{"compound": "Si: the Si(001) surface with 1 C, 2 O and 3 H added, structure 9a87b7", "method": "PBEsol", "E_rel (start = 0) [eV]": -0.59}
{"compound": "HfO2: monoclinic HfO2 with 1 Ag, 1 F and 1 H added, in charge state +2, structure 458628", "method": "PBEsol", "E_rel (start = 0) [eV]": -1.19}